DFT results

r2SCAN+rVV10 predicts that InZr₈ in No. 63 has a magnetic moment of 0.00 μB per formula unit. r2SCAN+rVV10 gives Ru₂ZrMg in No. 225 a magnetic moment of 0.00 μB per formula unit. HSE06+D3 predicts that Cs4Mg3As2S2 in Cccm has a magnetic moment of 0.00 μB per formula unit. GGA-PBE gives LaYNi3 in R-3m a magnetic moment of 0.00 μB per formula unit. r²SCAN gives Al₂Ni₁₀Y₃Ca₂ in No. 44 a magnetic moment of 0.00 μB per formula unit. AM05 predicts that NbTaV₂O₈ in No. 21 (remark: another spin order may be lower) has a magnetic moment of 3.74 μB per formula unit. r2SCAN+rVV10 predicts that SnMgLi₂Se₄ in No. 31 has a magnetic moment of 0.00 μB per formula unit. r2SCAN+rVV10 gives GaIn₅Zn₆As₆Te₆ in No. 1 a magnetic moment of 0.00 μB per formula unit. r²SCAN gives NbCuAg₂Se₄ in No. 23 a magnetic moment of 0.00 μB per formula unit. r²SCAN gives Sn₃NiY in No. 57 a magnetic moment of 0.00 μB per formula unit. HSEsol gives BeB₂S₄ in No. 111 a magnetic moment of 0.00 μB per formula unit. r²SCAN gives Ca6Sn2NCl in Fm-3m a magnetic moment of 0.00 μB per formula unit. r²SCAN predicts that gallium sesquisulfide in No. 45 has a magnetic moment of 0.00 μB per formula unit. r²SCAN gives Hf4CoP in P4/nbm a magnetic moment of 0.00 μB per formula unit. r²SCAN gives CuGe₂O₅ in No. 11 a magnetic moment of 0.00 μB per formula unit. r²SCAN predicts that GaIrGe in No. 12 has a magnetic moment of 0.00 μB per formula unit. r²SCAN gives InRhSb in No. 216 a magnetic moment of 0.00 μB per formula unit. SCAN gives β-chromic phosphate (remark: not the ground state) a magnetic moment of 3.0 μB per formula unit. rev-vdW-DF2 gives Sr2IrN3 in Immm a magnetic moment of 0.00 μB per formula unit. r²SCAN gives SnPdAgS₄ in No. 74 a magnetic moment of 0.00 μB per formula unit. r²SCAN predicts that Ni₂MoTiB₂ in No. 11 has a magnetic moment of 0.00 μB per formula unit. PW91 predicts that InMg₂Mn in No. 225 (remark: another spin order may be lower) has a magnetic moment of 3.79 μB per formula unit. r2SCAN+rVV10 predicts that CuTa2S4 in Pmc21 has a magnetic moment of 0.00 μB per formula unit. r²SCAN predicts that BeIrMnSi in No. 216 has a magnetic moment of 4.0 μB per formula unit.